DFT results

## Sr2PdSb3 (space group Pmm2, No. 25)
r2SCAN+rVV10 results
DOS(E_F) (with SOC): 0.32 per eV per atom

## Sr3ThTe7 (space group Imm2, No. 44)
r2SCAN+rVV10 results
DOS(E_F) (with SOC): 0.27 per eV per atom

## BaAu6Zn (space group R-3m, No. 166)
r2SCAN meta-GGA results
DOS(E_F) (with SOC): 0.28 per eV per atom

## V3W2Mo (space group Cmmm)
r2SCAN meta-GGA results
DOS(E_F) (with SOC): 0.91 per eV per atom

## Sr2Mg2Au (space group C2/c, No. 15)
r2SCAN meta-GGA results
DOS(E_F) (with SOC): 0.64 per eV per atom

## Pd2AuTe3 (space group P-3m1, No. 164)
r2SCAN meta-GGA results
DOS(E_F) (with SOC): 0.36 per eV per atom

## AuSc4TeSe2 (space group P2/m, No. 10)
r2SCAN meta-GGA results
DOS(E_F) (with SOC): 0.55 per eV per atom

## HfPtSi (space group Pnma, No. 62)
r2SCAN meta-GGA results
DOS(E_F) (with SOC): 0.07 per eV per atom
E_coh with spin-orbit coupling: 6.43 eV atom⁻¹